Calculated properties

- TlW2O6 in Cmmm: DFT (r2SCAN) density 8.43 g/cm^3, energy relative to competing phases 57 meV/atom, cohesive energy (E_coh) 5.96 eV/atom, N(E_F) 0.14 per eV per atom